compound; space group; theory; result
Nb2PtCu; I4/mmm, no. 139; PET-OMat-S (machine-learned potential); "volume of the conventional unit cell 127.0 Å³; number of atoms in the cell 8"
ordered InP0.5As0.25Sb0.25; P-42m, no. 111; DFT-r2SCAN; "volume of the conventional unit cell 229.1 Å³; number of atoms in the cell 8; volume per atom 28.64 Å³"